Simulation summary

formula  space group  case  method  remark  result  expt.
Ca$_2$AsI  No. 166  (0001) facet  r2SCAN+rVV10  may be polar  surface energy γ 0.93 J m-2  -
KFe2(HSeO3)(SeO3)3  P2  -  r2SCAN+U  -  atomic volume 14.0 Å3/atom  -
USeI  No. 59  -  r2SCAN+rVV10  -  mean atoms-in-molecules (AIM) charge on U 1.85 e; mean atoms-in-molecules (AIM) charge on Se -1.22 e; mean atoms-in-molecules (AIM) charge on I -0.63 e  -
AsP$_3$  No. 8  -  r2SCAN+rVV10  -  single-crystal elastic constant C46 -27.6 GPa  -
Ba3Rh3Tl  Cmcm  -  r2SCAN  -  magnetic moment per atom 0.00 μB/atom  -
Pd$_8$InSn$_2$  No. 12  -  r2SCAN  -  color coordinate L* 79; redness (a*) 1; b* (CIELAB color) 4; colour coordinate C* (CIELAB) 4  -
eulytite-type BGO  -  -  HSE06  -  single-crystal elastic constant C33 109 GPa; single-crystal elastic constant C44 43.1 GPa; single-crystal elastic constant C66 43.1 GPa  C44 43.6 GPa (single crystal, 298 K)
CaSn$_4$Te$_5$  No. 71  electron carriers  r2SCAN+SOC  The undoped crystal's own electrons and holes change the coefficient by 10 μV/K or more up to 10¹⁸ per cm³ at 600 K and up to 10¹⁹ at 900 K, and the second set's often at heavier doping and lower temperature too. Those values, of which some even have their sign reversed, hang on the gap, and on giving electrons and holes the same relaxation time. r2SCAN usually makes a gap too narrow. HSE06 gives these bands a gap of 0.40 eV  S at carrier concentration 1e+18 cm⁻³ and T = 900 K 15 μV K⁻¹; S at carrier concentration 1e+19 cm⁻³ and T = 900 K -227 μV K⁻¹; S at carrier concentration 1e+20 cm⁻³ and T = 900 K -242 μV K⁻¹; S at carrier concentration 1e+21 cm⁻³ and T = 900 K -130 μV K⁻¹  -
MgCrIr2  P4/mmm  193Ir Mössbauer spectrum  r2SCAN  -  iridium isomer shift referenced to metallic iridium 0.42 mm/s  -
CaAgSi$_2$  No. 63  -  r2SCAN  -  atomic volume 19.8 Å3/atom  -
NaPbTaO5  C2/c  -  r2SCAN  -  formation enthalpy -2.02 eV per atom  -
SrLuAgS3  C2/m  -  r2SCAN  -  mean atoms-in-molecules (AIM) charge on Ag 0.37 e; mean atoms-in-molecules (AIM) charge on Sr 1.55 e; mean atoms-in-molecules (AIM) charge on Lu 2.00 e; mean atoms-in-molecules (AIM) charge on S -1.31 e  -
non-crystalline La$_{0.56}$Si$_{0.44}$O$_{1.451}$N$_{0.179}$  -  -  HSE06  a learned potential made the glass  calculated band gap including tail states 4.695 eV  -
Ba$_3$SrGa$_3$  No. 194  -  r2SCAN  -  unscreened plasma energy of the conduction electrons 1.97 eV; lowest plasmon frequency 9.43 eV; solar absorptance at zero transmittance 50 %; T$_{lum}$ (film thickness 10 nm) 26 %; spectral width of the indefinite-permittivity range 0.00 eV; mean imaginary part of the interband dielectric function from 800 to 2500 nm 19  -
YCu$_3$I$_6$  No. 31  -  r2SCAN+rVV10  -  formation enthalpy -0.74 eV per atom  -
thorium nitride bromide (ThNBr)  No. 129  N vacancy ($\mathrm{V_{N}}$)  r2SCAN+rVV10 with HSE06 band edges  further charges may be stable  zero-phonon transition energy for hole capture by the q = +1 defect 2.18 eV; mean phonon energy E$_{ph}$ for capture of a hole by the +1 charge state 44 meV  -